Calculated properties

Q: What does r2SCAN+rVV10 give for the (10-1) facet of Ba3Bi2NbO9 (C2/m)?
A: The γ_surf is 0.93 J/m².

Task: estimate the r²SCAN result for B2AsP (P-4m2) (remark: signs depend on the cell's orientation).
Answer: SHG coefficient d31 -9.55 pm/V